Simulation summary

InP₃ in #166 | HSE06 + SOC | a-axis Seebeck coefficient αa (undoped, T = 300 K) 5 μV K⁻¹ | a-axis Seebeck coefficient αa (undoped, T = 600 K) 14 μV K⁻¹ | a-axis Seebeck coefficient αa (undoped, T = 900 K) 19 μV K⁻¹ | intrinsic c-axis thermopower at room temperature 8 μV K⁻¹ | intrinsic c-axis thermopower at 600 K 15 μV K⁻¹ | intrinsic c-axis thermopower at 900 K 20 μV K⁻¹
NaAl(CO₃)(OH)₂ in #74, electrons | r2SCAN + SOC | Seebeck coefficient at 600 K and a carrier concentration of 1e+18 cm⁻³ -524 μV K⁻¹ | Seebeck coefficient at 600 K and a carrier concentration of 1e+19 cm⁻³ -329 μV K⁻¹ | Seebeck coefficient at 600 K and a carrier concentration of 1e+20 cm⁻³ -160 μV K⁻¹ | Seebeck coefficient at 600 K and a carrier concentration of 1e+21 cm⁻³ -68 μV K⁻¹
Rh₂Nb₅Ta₄ in #12 | DFT-r2SCAN | volume per atom 17.2 Å3/atom
GaCr₃ in #225 | DFT-HSE06 | lowest optical phonon frequency at Γ (imaginary shown as negative) 168.3 cm⁻¹